Calculated properties

1. In2GaP2As (Pm), neutral In vacancy (site 2 of 4), 24-atom cell: r2SCAN calculated largest eigenvalue gap in the neighborhood of the Fermi level 0.702 eV, calculated energy gap between occupied and unoccupied states 0.000 eV
2. Mn5OF11 (P1): r2SCAN+U net magnetization 1.29 μB/atom
3. CsPu(SO<sub>4</sub>)<sub>2</sub> (P-1, triclinic): r2SCAN atomic volume 17.3 Å^3/atom
4. Ca<sub>2</sub>Ga<sub>2</sub>O<sub>2</sub>Se<sub>3</sub> (P-3m1, trigonal): r2SCAN+rVV10 E<sub>f</sub> -1.89 eV/atom
5. Zn<sub>4</sub>MnS<sub>5</sub> (P3m1, trigonal), T/K = 600: r2SCAN upper cut-off frequency enclosing 50% of the integrated spectral thermal conductivity κ(ω) 50 cm-1, upper cut-off frequency enclosing 90% of the integrated spectral thermal conductivity κ(ω) 110 cm-1
6. SrBi<sub>4</sub>S<sub>7</sub> (Cm, monoclinic): r2SCAN (remark: signs depend on the cell's orientation) nonlinear optical coefficient d<sub>11</sub> -44.9 pm/V, nonlinear optical coefficient d<sub>12</sub> -42.4 pm/V, nonlinear optical coefficient d<sub>13</sub> -34.1 pm/V, nonlinear optical coefficient d<sub>31</sub> 20.9 pm/V, nonlinear optical coefficient d<sub>32</sub> 19.2 pm/V, nonlinear optical coefficient d<sub>33</sub> 12.5 pm/V
7. Li2ThBi2 (P-3m1): HSE12+SOC calculated electronic band gap 0.19 eV
8. SrVO<sub>2</sub>(PO<sub>4</sub>) (P2<sub>1</sub>/c, monoclinic), T/K = 600: r2SCAN upper cut-off frequency enclosing 50% of the integrated spectral thermal conductivity κ(ω) 52 cm-1, upper cut-off frequency enclosing 90% of the integrated spectral thermal conductivity κ(ω) 256 cm-1
9. Ca3Ag2Zn (P4/mmm), (100) surface, ending in half a plane of Ag2Zn over 3 Ca: r2SCAN surface energy σ 0.82 J m⁻²
10. ScHf2Ir2PtSnBiTe (Imm2): Meep, on r2SCAN with the gap of HSE06 wire-grid PER at 365 nm 61.9 dB, pass-axis transmittance of the wire grid at 365 nm 59 %
11. SrRh<sub>2</sub>Bi<sub>2</sub> (P2<sub>1</sub>/m, monoclinic): r2SCAN unscreened free-carrier plasma energy ħω_p 3.58 eV, lowest bare plasma energy over all polarisations 2.22 eV, lowest plasmon excitation energy 11.39 eV, −ε<sub>1</sub>/ε<sub>2</sub> at 633 nm 0.32, α<sub>s</sub> (opaque sample) 43 %, luminous transmittance T<sub>lum</sub> for a 10 nm thin film 40 %
12. Ru<sub>2</sub>Ga<sub>3</sub> (I4/mmm, tetragonal): HSE06 minimum optical phonon frequency ω<sub>min</sub> at the Γ point (imaginary modes negative) 113.0 cm-1
13. Cu<sub>14</sub>AuZn (Amm2, orthorhombic): r2SCAN atomic volume 12.0 Å^3/atom
14. AgMg<sub>15</sub>O<sub>16</sub> (I4/mmm, tetragonal): r2SCAN OER overpotential 0.98 V, free energy change from *OH to *O 2.00 eV, OH adsorption free energy 2.21 eV, distance of the descriptor ΔG(*O) − ΔG(*OH) from 1.6 eV 0.40 eV
15. Be<sub>4</sub>Te<sub>3</sub>Se (P-4m2, tetragonal): r2SCAN maximum phonon frequency 566 cm-1, DOS-weighted average phonon frequency ω<sub>av</sub> 288 cm-1, Debye temperature θ<sub>D</sub> from the average phonon frequency 552 K, widest gap in the phonon density of states 181 cm-1, zero-point energy 53.5 meV/atom, specific heat at constant volume at 298 K 0.330 J g⁻¹ K⁻¹
16. Al<sub>2</sub>GeTe (I-42d, tetragonal), Cd dopant on an Al site: the study of a defect (r2SCAN+rVV10, against HSE06's band edges, with one trapped carrier's self-interaction removed) energy of formation of the defect with the Fermi energy at the gap centre, in the growth limit that favours it 0.67 eV